Calculated properties

In3AlP2Sb2 [Amm2] / HSE06 / calculated widest gap near the Fermi level: 0.659 eV / calculated gap between filled and empty levels: 0.659 eV
rhombohedral LaGaO₃ [R3̄c], Nb on the La site (Nb_La), sublattice concentration 1/6 / r2SCAN+D3(BJ)-ATM / calculated widest gap near the Fermi level: 2.580 eV / calculated gap between filled and empty levels: 0.936 eV [expt.: undoped LaGaO3 (orthorhombic perovskite, Pnma): band gap = 4.4 eV]